r²SCAN+rVV10 predicts that SnAg2Na2S4 (Ibam) has a unit cell volume of 828.0 Å³ and a number of atoms in the cell of 36.
HSEsol gives Cu2SnS3 (Cc) a unit cell volume of 470.4 Å³, a number of atoms in the cell of 24 and a volume per atom of 19.60 Å³.
r2SCAN meta-GGA gives SrCu4Ga2 (I4/mmm) a unit cell volume (Z = 2) of 219.4 Å³.
DFT-LDA gives CoTa2 (I4/mcm) a unit cell volume (12 atoms) of 176.3 Å³.
vdW-DF2 predicts that SnGa2GeS6 (Fdd2) has a unit cell volume (160 atoms) of 4256 Å³.
DFT-LDA gives Cd3SSe2 (Immm) a unit cell volume of 253.1 Å³ and a number of formula units Z of 2.
DFT (PBEsol) gives ZnRb2O2 (I4/mmm) a unit cell volume (10 atoms) of 225.0 Å³.
rev-vdW-DF2 predicts that InPTe (C2/m) has a unit cell volume (12 atoms) of 341.6 Å³.
optPBE-vdW gives InIrF6 (R-3m) (remark: doubtful: it relaxed to a cell whose proportions differ from the given one's by over 8%) a unit cell volume (hexagonal axes) of 415.0 Å³ and a number of atoms in the cell of 24.
DFT-LDA predicts that NbLaBa2O6 (Fm-3m) has a unit cell volume (40 atoms) of 632.8 Å³ and a volume per atom of 15.82 Å³.
DFT-LDA predicts that SnNi4Sb (P4mm) has a unit cell volume (6 atoms) of 81.90 Å³.
DFT (PBEsol) gives AlGaInScSe6 (R3) a unit cell volume (hexagonal axes) of 679.8 Å³ and a number of formula units Z of 3.